At the GFN1-xTB (tight binding) level, In4P3As [#156] shows a cell volume of 215.7 Å³, a number of formula units Z of 1 and a volume per atom of 26.96 Å³.